Simulation summary

## rhombohedral indium aluminum nitride (In4AlN5) (No. 160)
HSE results
unit cell volume (hexagonal axes): 432.9 Å³
number of formula units Z: 3
volume per atom: 14.43 Å³

## Ti7V2PbSnC8 (P3m1)
r²SCAN results
unit cell volume: 225.5 Å³
number of atoms in the cell: 19

## Ag2HfSO6 (Fm-3m)
GGA-PBEsol results
unit cell volume: 414.6 Å³
number of atoms in the cell: 40

## rhombohedral Ca-Ru-Zn compound Ca2RuZn3 (No. 166)
r²SCAN results
unit cell volume (hexagonal axes, 18 atoms): 334.5 Å³
volume per atom: 18.58 Å³

## orthorhombic Ti-Ta-Ru-Co compound TiTaRuCo5 (No. 25)
MACE-MPA-0 (machine-learned potential) results
unit cell volume (8 atoms): 99.22 Å³

## cubic Ba3GeSe4 (No. 221)
revPBE results
unit cell volume: 284.4 Å³
number of formula units Z: 1
volume per atom: 35.54 Å³

## monoclinic Ba4Zn2Sb3P (No. 8)
GGA-PBEsol results
unit cell volume: 656.4 Å³
number of atoms in the cell: 20
volume per atom: 32.82 Å³

## orthorhombic cobalt ruthenium phosphide (Co3RuP2) (No. 31)
r2SCAN+rVV10 results
unit cell volume (12 atoms): 133.1 Å³
volume per atom: 11.09 Å³

## cubic barium zirconium titanium oxide (Ba2ZrTiO6) (No. 225)
GGA-PBEsol results
unit cell volume (40 atoms): 544.6 Å³
volume per atom: 13.62 Å³

## Co4Ni3 (Immm)
SevenNet-l3i5 (machine-learned potential) results
unit cell volume (Z = 2): 151.1 Å³

## orthorhombic Nb-Ni-Os compound Nb2NiOs5 (No. 59)
r²SCAN results
unit cell volume (16 atoms): 232.5 Å³

## Mg2Ni (Fm-3m)
DFT-LDA results
unit cell volume (12 atoms): 215.2 Å³

## monoclinic PmPuN2I (No. 11)
r²SCAN results
unit cell volume: 235.9 Å³
number of atoms in the cell: 10
volume per atom: 23.59 Å³

## stishovite (SiO2)
DFT-LDA results
unit cell volume (6 atoms): 46.32 Å³

## Bi3V16O32 (P1)
r2SCAN+U results
unit cell volume: 582.9 Å³
number of atoms in the cell: 51

## rhombohedral Lu2CS (No. 166)
r²SCAN results
unit cell volume (hexagonal axes, 12 atoms): 208.0 Å³
volume per atom: 17.33 Å³

## tetragonal Hf-Nb-Sn compound HfNbSn (No. 139)
PET-MAD-S 1.6 (machine-learned potential) results
unit cell volume (12 atoms): 250.7 Å³
volume per atom: 20.89 Å³

## trigonal chromium tungsten chloride (CrWCl6) (No. 162)
r2SCAN+U results
unit cell volume: 214.0 Å³
number of atoms in the cell: 8

## cubic potassium molybdenum sulfide (K3MoS4) (No. 217)
MACE-MPA-0 (machine-learned potential) results
unit cell volume (Z = 2): 477.7 Å³
volume per atom: 29.86 Å³

## trigonal zirconium titanium nitride (Zr5TiN6) (No. 164)
rMS-RPBEl results
unit cell volume (12 atoms): 140.5 Å³

## tetragonal NbPO5 (No. 84)
r²SCAN results
unit cell volume: 297.1 Å³
number of atoms in the cell: 28

## stibiotantalite (TaSbO4)
r²SCAN results
unit cell volume: 325.2 Å³
number of atoms in the cell: 24

## Rb3KPo2 (P-4m2)
r2SCAN+D3(BJ)-ATM results
unit cell volume (6 atoms): 316.1 Å³
volume per atom: 52.68 Å³

## tetragonal Ti-Cr-Co compound Ti2CrCo (No. 123)
GGA-PBEsol results
unit cell volume: 51.79 Å³
number of formula units Z: 1